{"compound": "Sr5Sn3", "space_group": "I4/mcm", "method": "r²SCAN", "unit cell volume (32 atoms) [Å³]": 1218}
{"compound": "rock-salt CrN", "method": "MACE-MPA-0 (machine-learned potential)", "remark": "not the ground state", "unit cell volume [Å³]": 69.22, "number of atoms in the cell": 8}
{"compound": "InPS4", "space_group": "I-4, tetragonal", "method": "r2SCAN+rVV10", "unit cell volume (Z = 2) [Å³]": 288.5}
{"compound": "Rb2KVF6", "space_group": "Fm-3m", "method": "PET-OMat-S (machine-learned potential)", "unit cell volume [Å³]": 743.3, "number of formula units Z": 4, "volume per atom [Å³]": 18.58}
{"compound": "LiNbO3-type SnMnO3", "method": "rigid-ion Morse (force field)", "unit cell volume (hexagonal axes, Z = 6) [Å³]": 354.2}
{"compound": "BeSe", "space_group": "P4_2/mnm, tetragonal", "method": "N12", "unit cell volume [Å³]": 138.2, "number of atoms in the cell": 8}
{"compound": "Cd3BeTeSe3", "space_group": "R3m, rhombohedral", "method": "GGA-PBEsol", "unit cell volume (hexagonal axes, Z = 3) [Å³]": 631.8, "volume per atom [Å³]": 26.33}
{"compound": "V2Tl4O7", "space_group": "P-3m1, trigonal", "method": "PET-MAD-S 1.6 (machine-learned potential)", "unit cell volume [Å³]": 238.7, "number of atoms in the cell": 13, "volume per atom [Å³]": 18.36}
{"compound": "MoF6", "space_group": "Pnma", "method": "r2SCAN+rVV10", "unit cell volume [Å³]": 374.6, "number of atoms in the cell": 28}
{"compound": "NbSbTe", "space_group": "P4/nmm, tetragonal", "method": "GGA-PBEsol", "unit cell volume [Å³]": 137.8, "number of formula units Z": 2}
{"compound": "Hg3Zn2CdS3Se3", "space_group": "P31m", "method": "r²SCAN", "unit cell volume (12 atoms) [Å³]": 303.4}
{"compound": "Sn2FeSbO8", "space_group": "P2, monoclinic", "method": "r2SCAN+U", "unit cell volume (12 atoms) [Å³]": 136.7}
{"compound": "A15 SnV3", "space_group": "Pm-3n, cubic", "method": "HSE", "unit cell volume [Å³]": 118.4, "number of atoms in the cell": 8, "volume per atom [Å³]": 14.80}
{"compound": "Pt2PdTiSi3Ge", "space_group": "Pm, monoclinic", "method": "GGA-PBEsol", "unit cell volume [Å³]": 122.8, "number of atoms in the cell": 8}
{"compound": "PtO2(NO2)(NO3)", "space_group": "P312", "method": "r2SCAN+rVV10", "unit cell volume [Å³]": 369.9, "number of formula units Z": 3}
{"compound": "RhCaN", "space_group": "P4/mmm, tetragonal", "method": "PET-MAD-S 1.6 (machine-learned potential)", "unit cell volume (Z = 1) [Å³]": 48.15}